Simulation summary

MgZn2SSe2 [P-3m1] was studied in DFT-LDA, where its unit cell volume (Z = 1) equals 104.9 Å³ and its volume per atom equals 17.48 Å³.
Within r2SCAN meta-GGA, Hf6FeSn2 [P-62m] is found to have a cell volume V (Z = 1) of 185.9 Å³.